First-principles data

Sc3AgAu (Cmcm) was studied in r2SCAN, where its compression modulus equals 86 GPa. TaMo2Si3C6 (P3m1) was studied in N12-SX, where its N(E) within ~0.4 eV of EF equals 0.267 states/eV per atom.